At the GW (G₀W₀@PBEsol) level, Ti₂S₃Se (space group C2/m) (in the unit cell of Zr₂S₃Se) shows a calculated energy gap of 1.3 eV. At the r2SCAN+rVV10 level, C₁₉H₁₈N₂O (space group Cc) shows an electron m* (∥ c) of 6.4 mₑ. According to r2SCAN+rVV10, a (201̄) slab of Bi₁₆Al₃₁PdSb₁₆ (space group C2) has an E_surf of 0.8 J/m^2. According to r2SCAN meta-GGA, TiHf₂Si₂ (space group P4/mbm) has a D(EF) of 0.37 per eV per atom. At the r2SCAN meta-GGA level, V₃Ag₂TeS₆ (space group Pm) shows a bulk modulus B of 66 GPa. At the r2SCAN meta-GGA level, Al₃Ga₄Ag₂ (space group C2/m) shows an Al 3p PDOS per atom integrated over occupied states of 2.1 and a barycentre of the filled part of the Al 3p band referenced to the Fermi energy of -4.43 eV. According to r2SCAN meta-GGA, WV₁₄Ti (space group Cmmm) has a DOS at EF with SOC of 1.39 per eV per atom and a cohesive energy Ec including the spin-orbit interaction of 4.81 eV/atom. According to r2SCAN meta-GGA, BaCuV2O7 (space group Pnma) (at 600 K) has a cubic anharmonicity of the forces at classical thermal amplitudes as a percentage of the harmonic term of 22, a Γ_4ph as a percentage of Γ_total for heat-carrying phonons of 22 and a coherence contribution to lattice thermal conductivity in percent of 39. At the DD-r2SCANH with spin-orbit coupling level, Al₁₂Ba₇NaKO₂₄Te (space group Pm) shows a calculated energy gap of 2.0 eV. According to r2SCAN+U, VZn₂O₄ (space group C2/m) has a ΔE_hull of 73 meV atom⁻¹ and a D_calc of 5.58 g/cc. In experiments on VZn2O4 (Fd-3m), the density is 5200 kg/m³. According to r2SCAN+rVV10 shifted to the HSE06 gap, KTlNbCl6 (space group P-31c) has a no(589 nm) of 1.74 and a refractive index for 589 nm light polarised parallel to the c-axis of 1.80. At the HSE06 hybrid DFT level, a substitutional arsenic impurity at the molybdenum site (As_Mo) in MoP₂ (space group Cmc2₁) (with 12.5% arsenic) shows a density of states within about 0.4 eV of the Fermi energy of 0.124 states/eV per atom.